Computed values

According to hybrid DFT (HSE06), Rb3NaCd2F9 (P-3m1) has a theoretical spin-resolved band gap (one channel) of 6.87 eV.
According to DFT (r2SCAN), U2VS6 (P21/c) has an occupation n_6d per U atom of 2.4, an occupation n_5f per U atom of 2.9, a U 5f-band center vs. E_F (occupied states) of -0.95 eV, an occupation n_3d per V atom of 3.7, a V 3d-band center vs. E_F (occupied states) of -2.35 eV and an occupation n_3p per S atom of 4.4.
At the r²SCAN+rVV10 level, Fd-3m Ge(111) on Fm-3m Be2C(111) shows a work of interfacial separation of 0.932 J/m2, a shortest nearest-neighbor distance across the interface of 2.23 angstrom and a dipole-induced potential shift at the interface of 1.49 eV.
According to r²SCAN with HSE06 band edges, antisite Sc on the Ca sublattice in CaSc2TiO6 (R3, rhombohedral) (remark: further charges may be stable; Its formation energy is below zero at every Fermi level, so either the crystal takes up this defect in bulk, or a competing phase that would limit it isn't listed) has an emission FWHM at 300 K for hole capture in charge state 0 of 0.65 eV.
According to hybrid DFT (HSE06), attakolite (CaMnAl4SiO3(PO4)3(OH)5) has a theoretical min. direct gap of 6.21 eV.
According to MS1, TaZrCN (P63mc, hexagonal) (using the TaNbCN cell parameters) has a N(E) within ~0.2 eV of E_F of 0.234 states/eV per atom.
At the PET-MAD-S 1.6 (machine-learned potential) level, Cd4ZnS5 (R3m, rhombohedral) shows a volume per atom of 24.2 Å³ per atom.
According to DFT (r2SCAN), Hf2Pt2AlSb (I-42d, tetragonal) has a ΔE_hull of 0.0 meV atom⁻¹, a cohesive energy of 6.15 eV per atom, a density of 12.09 g/cc and an energy of formation including the spin-orbit interaction of -1.116 eV per atom.
According to r²SCAN+rVV10 with HSE06 band edges, SnS on BiOBr (remark: this method failed a lab check: barrier for holes) has a valence band offset ΔE_v (positive if lower in SnS) of -2.822 eV.
According to PBEsol, with the gap widened to HSE06's, chalcopyrite ZnSiP2 (I-42d) has an optical dielectric constant ε_∞ with the gap opened to match HSE06 of 9.4 and a static permittivity ε_s (HSE06-corrected band gap) of 11.1.
Experiment gives TiF3 (R-3c) a formation enthalpy of -1436.2 kJ/mol (298 K). According to MACE-MPA-0 (a learned potential that was trained on PBE), at its own relaxed structure and not DFT's, rhombohedral TiF3 (R-3c, rhombohedral) (remark: in space group Pm-3m) has a formation energy per atom of -3.32 eV per atom.
At the r²SCAN+rVV10 level, SnAtCl (Pnma, orthorhombic) shows a d_NN(Sn–Cl) of 2.61 angstrom and a d_NN(Sn–At) of 3.15 angstrom.